1. rhombohedral Sr7Nb6O21 [R-3, #148], F in an interstitial position (F_i): r2SCAN binding energy (BE) of one additional F atom 3.14 eV, relaxation volume Ω_rel of an interstitial fluorine atom -1.2 Å³, ΔM_tot of the cell on adding one F atom 0.00 μB
2. orthorhombic AgSbSe [Pnma, #62]: r2SCAN volume 29.5 Å^3/atom